1. K2NiPt2S4 in Fmmm: r²SCAN+rVV10 magnetic moment per atom 0.00 μ_B/atom
2. L10 TiAl, (001) plane strained biaxially by +3%: r2SCAN (remark: without LO-TO splitting) highest phonon wavenumber at q = 0 (without LO–TO splitting) 310 cm^-1
3. ScGaN2 in P3m1, #156: revTPSS formation energy from the elements -0.99 eV atom⁻¹
4. Hf2Ta3C5 in C2/m, neutral Hf vacancy, 30-atom cell, from the pure elements: optB86b-vdW (remark: doubtful: it includes the strain energy of another functional's geometry) formation energy 6.08 eV
5. CsNaTiO3 in Cmcm: r²SCAN, of the electrons alone, at long wavelengths refractive index (RI) 1.849, birefringence δ 0.212
6. Na2PdH3 in Immm: r2SCAN mass density 3.50 g cm⁻³, E_compound − E_competing phases 7 meV/atom, cohesive energy E_c 2.52 eV atom⁻¹, density of states at the Fermi level 0.11 per eV per atom
7. ZrNBr in Pmmn: r²SCAN+rVV10 mass density 4.77 g cm⁻³, E_compound − E_competing phases 43 meV/atom, cohesive energy E_c 5.99 eV atom⁻¹
8. LiGa2Sn in Fm-3m, #225: PET-OMat-S (machine-learned potential) lowest zone-centre optic mode frequency (negative when imaginary) 83.78 cm^-1
9. KCuIn2Se4 in Cc: HSE06 computed minimum direct band gap 1.67 eV
10. LiBa2AgPo4 in P-4m2, #115: r²SCAN+rVV10 mean atomic volume 33.6 Å3/atom
11. K2P4S11 in P1, #1: r²SCAN+rVV10 computed band gap 2.02 eV
12. wurtzite GeC in P6_3mc, #186, (0001) plane strained biaxially by +1%: B3LYP computed band gap 3.93 eV
13. SrPt2Al2 in I4/mmm, #139: r2SCAN mass density 8.72 g cm⁻³, cohesive energy E_c 5.01 eV atom⁻¹, density of states at the Fermi level 0.525 per eV per atom
14. Be-doped BAs (10^19.75 cm⁻³) grown at 800 °C with an anion share of 1: r²SCAN (remark: an upper limit) log₁₀ of the concentration of compensating charges in cm⁻³ 12
15. BrF3 in Cmc2_1, #36: r²SCAN+rVV10 mass density 3.81 g cm⁻³, E_compound − E_competing phases -27 meV/atom, cohesive energy E_c 1.99 eV atom⁻¹
16. Ba3NbSbAs2O in Pnma, #62: HSE06 computed band gap 1.44 eV
17. Na2NiO2 in Immm, #71: r2SCAN formation energy from the elements -1.38 eV atom⁻¹
18. LiTlO2 in P2/m, #10: r2SCAN mean atomic volume 13.1 Å3/atom
19. LiSrP in P6_3/mmc, #194: r²SCAN+rVV10 computed band gap 1.71 eV
20. RbBiSe2 in R-3m: r²SCAN+rVV10 K_0 38 GPa
21. KNa(N3)2 in P2/m, #10: PBE0 computed band gap 6.53 eV
22. Ca3Al2Ir2O12 in P1, #1: r²SCAN+rVV10 mass density 6.00 g cm⁻³, E_compound − E_competing phases 44 meV/atom, cohesive energy E_c 5.62 eV atom⁻¹
23. Sc2BeZn3 in R-3m: r2SCAN formation energy from the elements -0.30 eV atom⁻¹
24. HfTa2Os2B2 in Cmmm: r2SCAN mass density 16.83 g cm⁻³, cohesive energy E_c 7.97 eV atom⁻¹, density of states at the Fermi level 0.368 per eV per atom
25. KZrTiF7 in Cmcm, #63: r2SCAN max. atomic moment 1.31 μB, net magnetization 0.00 T, energy gain of the FM state over the most stable alternative spin configuration -6 meV per magnetic atom
26. LaCr2Si2C in P4/mmm, #123: r2SCAN mass density 5.74 g cm⁻³, E_compound − E_competing phases 26 meV/atom, cohesive energy E_c 5.06 eV atom⁻¹, density of states at the Fermi level 0.45 per eV per atom
27. CdZnS2 in P-4m2, #115, (001) plane strained biaxially by -1.2%: PBEsol mean atomic volume 21.6 Å3/atom
28. ZnO in Pnma, #62: PBE magnetic moment per atom 0.00 μ_B/atom [expt.: ZnO (P63mc): saturation moment per atom 0.0045 μB (298 K, defect-induced magnetism, 480 nm thick film, maximum versus thickness; bulk is diamagnetic, SQUID magnetometry)]
29. Ti2Pt2GeSi in R3m, #160: PBEsol effective mass of electrons 0.54 m_e
30. La11Co5Zn3 in Cm, #8: r2SCAN magnetic moment per atom 0.05 μ_B/atom
31. BaAuAlSi2 in Imm2, #44: r2SCAN magnetic moment per atom 0.00 μ_B/atom
32. fluorite CaF2, ε_[001] = +0.5%, uniaxial: PBE+D3(BJ) strain energy 0.096 meV/atom, axial stress under uniaxial loading (tensile positive) 0.705 GPa